| crystal | symmetry | case | method | remark | result | observed |
|---|---|---|---|---|---|---|
| BaYAgTe3 | P21/m | - | r2SCAN+rVV10 shifted to the HSE06 gap | - | calculated absorption threshold measured from the band-gap energy 0.62 eV; direct absorption edge (α = 10 μm⁻¹) 2.82 eV; direct contribution to the absorption coefficient at 589 nm 1.3 per μm; ideal solar cell efficiency for a 0.5 μm thick absorber with direct absorption only 16.6 % | - |
| BaHf2O5 | C2/m | lead substitutional on barium (Pb_Ba) (12-fold site), substitution level 1/6 | r2SCAN+SOC | doubtful: it includes the strain energy of another functional's geometry | substitution energy 4.86 eV | - |
| La4N2BrCl | P-6m2 | - | r2SCAN | - | electronic density of states at the Fermi level N(EF) 0.21 per eV per atom | - |
| D0a NbPt3 | - | - | r2SCAN | - | shortest Nb–Pt distance 2.77 Å; minimum Pt–Pt interatomic distance 2.78 Å | - |
| 4H-silicon carbide | - | migration of the hydrogen interstitial, -1 charge state | RPA+ on r2SCAN's orbitals | this method missed its lab check | Em in the (0 0 1) plane 2.47 eV | - |
| K5H4Cl | R-3m | - | r2SCAN | - | effective mass of electrons 0.71 m_0 | - |
| Rh2O3(II)-type indium oxide | - | (001) plane strained biaxially by +3% | PBEsol | doubtful | average electronic part of the relative permittivity 5.802; direction-averaged n(0) 2.409 | unstrained In2O3 (bixbyite, Ia-3): electronic permittivity = 4.6; unstrained In2O3 (cubic, Tl2O3 type, Ia-3): refractive index = 2.08 (at 589.3 nm) |
| HfCrSi2C4 | P3m1 | - | PBEsol | doubtful: the cell is unstable against strain in DFT | elastic modulus C11 330.4 GPa; elastic modulus C12 117.2 GPa; elastic modulus C13 110.7 GPa; elastic modulus C33 351.8 GPa; elastic modulus C44 -31.26 GPa | - |